the (100) CrCl2 surface (space group #58) (Cl termination above Cr) was studied in r2SCAN+U, where its Δz of surface Cl (positive away from the slab center) equals -0.02 angstrom. the (111) Heusler SnMnRu2 surface (a half-occupied layer of Mn termination above Ru) was studied in r2SCAN meta-GGA, where its Δz of surface Mn (positive away from the slab center) equals -0.19 angstrom. Within r2SCAN meta-GGA, the (110) Zn4P6N12Te surface (space group #217) (a half-occupied layer of P termination above 2 N) is found to have a Δz of surface P (positive away from the slab center) of 0.04 angstrom. the (10-10) AlMn2C surface (space group #194) (Al (out of Mn2Al) termination above 2 Mn (out of Mn2Al) and 2 C) was studied in r2SCAN meta-GGA, where its Δz of surface Al (positive away from the slab center) equals -0.08 angstrom. the (110) HfCa2O4 surface (space group #55) (Ca termination above O) was studied in r2SCAN meta-GGA, where its Δz of surface Ca (positive away from the slab center) equals -0.28 angstrom. Within r2SCAN+U, the (011) MgFeC2O6 surface (space group #2) (2 O termination above MgFeC2O2) is found to have a Δz of surface O (positive away from the slab center) of -0.04 angstrom. The (100) surface of Ba2HoInSe5 (space group Cmc21) (ending in half a plane of Ba2HoInSe5 over Ba2HoInSe5) was studied in r2SCAN+rVV10, where its Δz of surface Ba (positive away from the slab center) equals -0.12 angstrom, its Δz of surface Ho (positive away from the slab center) equals -0.56 angstrom and its Δz of surface In (positive away from the slab center) equals -0.28 angstrom. Within r2SCAN meta-GGA, the (001) Sc7GeS5 surface (space group #63) (a half-occupied layer of S termination above Sc, S and Sc) is found to have a Δz of surface S (positive away from the slab center) of 0.07 angstrom.